DFT results

monoclinic Sr(OH)Br (C2/m)
functional: r2SCAN
single-axis rms displacement u_rms (Sr, 0 K): 0.047 Å
single-axis rms displacement u_rms (O, 0 K): 0.067 Å
single-axis rms displacement u_rms (H, 0 K): 0.159 Å
single-axis rms displacement u_rms (Br, 0 K): 0.053 Å

tetragonal Ca4GeP4 (P42/nmc)
functional: r2SCAN
single-axis rms displacement u_rms (Ca, 0 K): 0.054 Å
single-axis rms displacement u_rms (Ge, 0 K): 0.041 Å
single-axis rms displacement u_rms (P, 0 K): 0.053 Å

rhombohedral Ba3Lu4O9 (R3)
functional: r2SCAN
single-axis rms displacement u_rms (Ba, 0 K): 0.042 Å
single-axis rms displacement u_rms (Lu, 0 K): 0.029 Å
single-axis rms displacement u_rms (O, 0 K): 0.062 Å

hexagonal Ta3Se4 (P63/m)
functional: r2SCAN
single-axis rms displacement u_rms (Ta, 0 K): 0.029 Å
single-axis rms displacement u_rms (Se, 0 K): 0.037 Å

Zr2TlC MAX phase
functional: r2SCAN
single-axis rms displacement u_rms (Zr, 0 K): 0.033 Å
single-axis rms displacement u_rms (Tl, 0 K): 0.034 Å
single-axis rms displacement u_rms (C, 0 K): 0.054 Å

monoclinic ScAsO3 (C2/c)
functional: r2SCAN
single-axis rms displacement u_rms (Sc, 0 K): 0.043 Å
single-axis rms displacement u_rms (As, 0 K): 0.039 Å
single-axis rms displacement u_rms (O, 0 K): 0.057 Å

hexagonal Zr5GaSn3 (P63/mcm)
functional: r2SCAN
single-axis rms displacement u_rms (Zr, 0 K): 0.037 Å
single-axis rms displacement u_rms (Ga, 0 K): 0.040 Å
single-axis rms displacement u_rms (Sn, 0 K): 0.035 Å

orthorhombic SrMg2MoN4 (Pmn21)
functional: r2SCAN
single-axis rms displacement u_rms (Sr, 0 K): 0.042 Å
single-axis rms displacement u_rms (Mg, 0 K): 0.052 Å
single-axis rms displacement u_rms (Mo, 0 K): 0.031 Å
single-axis rms displacement u_rms (N, 0 K): 0.056 Å

tetragonal Li2VO(SO4)2 (I4cm)
functional: r²SCAN+U
single-axis rms displacement u_rms (Li, 0 K): 0.086 Å
single-axis rms displacement u_rms (V, 0 K): 0.045 Å
single-axis rms displacement u_rms (S, 0 K): 0.044 Å
single-axis rms displacement u_rms (O, 0 K): 0.067 Å

cubic MoSI (F-43m)
functional: r2SCAN
single-axis rms displacement u_rms (Mo, 0 K): 0.033 Å
single-axis rms displacement u_rms (S, 0 K): 0.047 Å
single-axis rms displacement u_rms (I, 0 K): 0.037 Å

tetragonal SrS2 (I4/mcm)
functional: r2SCAN
single-axis rms displacement u_rms (Sr, 0 K): 0.043 Å
single-axis rms displacement u_rms (S, 0 K): 0.055 Å

orthorhombic Y3RuO7 (Amm2)
functional: r2SCAN
single-axis rms displacement u_rms (Y, 0 K): 0.037 Å
single-axis rms displacement u_rms (Ru, 0 K): 0.030 Å
single-axis rms displacement u_rms (O, 0 K): 0.058 Å

orthorhombic K3MoO(SH)S3 (Pmn21)
functional: r²SCAN+rVV10
single-axis rms displacement u_rms (K, 0 K): 0.066 Å
single-axis rms displacement u_rms (Mo, 0 K): 0.042 Å
single-axis rms displacement u_rms (O, 0 K): 0.070 Å
single-axis rms displacement u_rms (H, 0 K): 0.182 Å
single-axis rms displacement u_rms (S, 0 K): 0.065 Å

superfluorous phase B (Mg10Si3O14F4)
functional: r2SCAN
single-axis rms displacement u_rms (Mg, 0 K): 0.048 Å
single-axis rms displacement u_rms (Si, 0 K): 0.039 Å
single-axis rms displacement u_rms (O, 0 K): 0.050 Å
single-axis rms displacement u_rms (F, 0 K): 0.057 Å

InOBr (Pmmn)
functional: r²SCAN+rVV10
single-axis rms displacement u_rms (In, 0 K): 0.035 Å
single-axis rms displacement u_rms (O, 0 K): 0.055 Å
single-axis rms displacement u_rms (Br, 0 K): 0.052 Å

monoclinic CrO2F2 (P21/c)
functional: r²SCAN+rVV10
single-axis rms displacement u_rms (Cr, 0 K): 0.047 Å
single-axis rms displacement u_rms (O, 0 K): 0.072 Å
single-axis rms displacement u_rms (F, 0 K): 0.065 Å